Calculated properties

HSE gives RhPtAl2 (Cmmm) an atomic volume of 13.7 A^3/atom.
rev-vdW-DF2 gives Th2GeBr2 (R-3m) an atomic volume of 30.9 A^3/atom.
r²SCAN predicts that RaCl2·2H2O (P21/c) has an atomic volume of 15.4 A^3/atom.
r²SCAN+rVV10 gives UP2Se6 (P42/m) an atomic volume of 28.2 A^3/atom.